DFT results

Calculations on BeCd<sub>2</sub>HgTe<sub>4</sub> [Pmn2<sub>1</sub>] with r2SCAN+rVV10 yield a total magnetic moment per atom of 0.0 μ_B/atom. Calculations on Ho5Co4Si14 [P21/c] with r²SCAN yield a Ho-5d N(E<sub>F</sub>) per eV per Ho atom of 0.44, a Co-3d N(E<sub>F</sub>) per eV per Co atom of 0.51 and a Si-3p N(E<sub>F</sub>) per eV per Si atom of 0.14. Calculations on PbSi<sub>3</sub>Ge<sub>4</sub> [Pm] with LAK (remark: doubtful: it includes the strain energy of another functional's geometry) yield a ΔE<sub>f</sub> of 0.2 eV per atom. With HSE, we obtain for In<sub>2</sub>TeO<sub>6</sub> [P321] a calculated direct gap E<sub>g</sub>^dir of 3.16 eV. Calculations on ordered ZrTe<sub>0.5</sub>Se<sub>0.5</sub> [P4mm] with r²SCAN yield a Fermi-level density of states g(E<sub>F</sub>) in the presence of SOC of 0.55 per eV per atom. Calculations on YMgInS4 [P4122] with HSE yield a calculated bandgap energy of 3.4 eV. With r²SCAN, we obtain for V<sub>2</sub>Nb<sub>4</sub>C<sub>3</sub>S<sub>3</sub> [C2/c] a shortest V–C distance of 2.10 Å, a shortest Nb–C distance of 2.18 Å and a shortest V–S distance of 2.56 Å. With HSE, we obtain for TlBi2ScO6 [R3] a calculated bandgap energy of 3.6 eV. With r²SCAN, we obtain for Fe<sub>2</sub>GdSi<sub>2</sub> [I4/mmm] an occupation n_3p per Si atom of 3.1 and an occupied Si 3p band center relative to the Fermi level of -3.34 eV. Calculations on the (10-17) face of otavite (CdCO<sub>3</sub>) [R-3c] with r2SCAN+rVV10 yield a surface energy γ of 0.8 J m-2. Calculations on TaLi<sub>5</sub>O<sub>5</sub> [C2/c] with r²SCAN yield an energy above the ground-state hull of 42 meV/atom, a cohesive energy of 5.22 eV per atom, a ρ of 4.34 g/cm^3 and an energy of formation including the spin-orbit interaction of -2.487 eV per atom. With r²SCAN, we obtain for AgPt<sub>5</sub>Ge [P4/mmm] a volume of 16 Å3/atom. With r²SCAN, we obtain for PtZnSr<sub>2</sub>O<sub>6</sub> [I4/m] a CIELAB lightness L* of 40, a color coordinate a* of 6, a CIELAB b* of -9 and a chroma C* of 11. With r²SCAN, we obtain for Pd<sub>2</sub>RhFe [P4mm] an ω<sub>p</sub> of 6.09 eV, a v<sub>F</sub>,rms of 5.88 ×10⁵ m/s, an interconnect figure of merit ρλ of 8.84 ×10⁻¹⁶ Ω m², an ω<sub>p</sub>,min of 4.73 eV, an ω<sub>p</sub>,max of 6.67 eV and a product of resistivity and electron mean free path along the most favourable axis of 7.04 ×10⁻¹⁶ Ω m². Calculations on In<sub>3</sub>IrBa [I4mm] with r²SCAN yield a Fermi-level density of states g(E<sub>F</sub>) in the presence of SOC of 0.62 per eV per atom. With HSE, we obtain for Si vacancy in Ba2Si [Pnma] (remark: further charges may be stable) a (2+/+) charge transition level above the VBM of 0.29 eV, a (2+/+) charge transition level below the CBM of 0.01 eV, a (+/0) charge transition level above the VBM of 0.30 eV and a (+/0) charge transition level below the CBM of 0.00 eV.